Rb2Cr(SO4)2·6H2O in P21/c by r2SCAN+U => μ_0M 0.13 T
NaCuNpBr₆ in P3̄1c, No. 163 by r2SCAN+U+rVV10 => μ_0M 0.13 T